Within DFT (r2SCAN), Y₆BiP₂S₃ (space group #12) is found to have a CIE L* of 54, a CIELAB a* of -3, a b* coordinate in CIELAB colour space of -9 and a colour coordinate C* (CIELAB) of 9.